Calculated properties

With r2SCAN, we obtain for cubic RhCuBe2 (space group Fm-3m) a density of 7.64 g/cm³, an E_coh of 4.67 eV atom⁻¹ and a N(EF) of 0.304 per eV per atom.
With TPSS, we obtain for cubic CaF2 (space group Fm-3m) (under biaxial strain of -1% in the (001) plane) a hole effective mass (harmonic mean over directions) of 1.918 m0.
With r2SCAN+rVV10, we obtain for orthorhombic VOF (space group Pca21) an atomic volume of 10.6 Å³/atom.
With PBEsol, we obtain for cubic TaMo (space group Pm-3m) a room-temperature resistivity of 4.2 micro-ohm cm.
With r2SCAN, we obtain for orthorhombic YScInN3(010) surface (space group Imm2) (4.7-Å-thick slab) a surface electron affinity of 2.14 eV.
Calculations on half-Heusler ZrCoAs with PBEsol yield a hole effective mass (harmonic mean over directions) of 1.198 m0, a polycrystalline shear modulus in the Voigt-Reuss-Hill approximation of 88.97 GPa, a Young's modulus E in the Hill approximation of 226.9 GPa, an elastic stiffness coefficient c11 of 299.9 GPa and an elastic stiffness coefficient c12 of 102.0 GPa.
Calculations on orthorhombic AlOI (space group Pmmn) with rev-vdW-DF2 yield a density of 4.87 g/cm³ and a ΔE vs. competing phases of 174 meV/atom.
With r2SCAN, we obtain for Li2Si3B2O10 (space group P3121) an atomic volume of 10.4 Å³/atom.
With PBEsol, we obtain for rhombohedral RbLaS2 (space group R-3m) a ΘD (elastic) of 255.8 K.
Calculations on rhombohedral LiWIr2 (space group R3m) with r2SCAN with spin-orbit coupling yield an average band spin splitting at the Fermi energy calculated with r2SCAN of 85 meV.
With GLLB-SC, we obtain for rhombohedral HgBeS2 (space group R3m) a hole effective mass (harmonic mean over directions) of 0.468 m0.
Calculations on BiI3 (space group Cmcm) with r2SCAN+D4 yield an average electron effective mass of 0.95 m0.
With r2SCAN+U, we obtain for AlCrF5 (space group P-1) a formation energy per atom of -3.35 eV atom⁻¹.
With PBEsol, we obtain for tetragonal CdZnSe2 (space group P-4m2) an elastic stiffness coefficient c13 of 50.63 GPa, an elastic stiffness coefficient c33 of 78.07 GPa, an elastic stiffness coefficient c44 of 28.76 GPa, a Poisson's ratio νH in the Hill approximation of 0.342, a vL (polycrystal) of 3.945 km/s and an isotropic aggregate VS of 1.933 km/s.
Calculations on LaI5 (space group P21212) with r2SCAN+rVV10 yield a DOS effective mass of electrons mde of 2.82 m0, a smallest principal value of the conduction-band effective mass tensor of 0.50 m0, an energy of the next band above the CBM at the same k-point, relative to the CBM of 1.14 eV, a DOS effective mass md* for holes of 1.50 m0, a mh* along the lightest direction of 0.35 m0 and a largest principal effective mass of holes of 7.52 m0.
Calculations on rhombohedral NaScTe2 (space group R-3m) with r2SCAN+rVV10 yield a density of 4.72 g/cm³, a ΔE vs. competing phases of -95 meV/atom and an E_coh of 4.00 eV atom⁻¹.